{"formula": "rocksalt lanthanum monosulphide", "xc": "rev-vdW-DF2", "elastic stiffness coefficient c33 [GPa]": 211, "elastic stiffness coefficient c44 [GPa]": 22.0, "elastic stiffness coefficient c66 [GPa]": 22.0}
{"formula": "Aurivillius-phase barium bismuth tantalate", "sg": "I4/mmm, no. 139", "case": "Ba–Bi antisite pair, charge: 0", "xc": "r2SCAN meta-GGA", "remark": "Another defect let the crystal relax to a form that is 12 meV per atom lower, so the crystal is unstable at 0 K", "formation energy of a close antisite pair [eV]": -0.01}
{"formula": "KZn4Sb3O12", "sg": "R3", "xc": "r2SCAN meta-GGA", "remark": "signs depend on the cell's orientation", "lattice contribution to the linear electro-optic coefficient r33 [pm/V]": 0.20, "lattice contribution to the linear electro-optic coefficient r11 [pm/V]": 0.06, "lattice contribution to the linear electro-optic coefficient r13 [pm/V]": -0.13, "lattice contribution to the linear electro-optic coefficient r41 [pm/V]": -0.12, "lattice contribution to the linear electro-optic coefficient r22 [pm/V]": 0.01, "lattice contribution to the linear electro-optic coefficient r51 [pm/V]": -0.20}
{"formula": "(100)-oriented SrO3 surface", "sg": "Aea2, no. 41", "case": "11.7 Å thick", "xc": "sX-LDA", "theoretical minimum direct band gap [eV]": 4.470}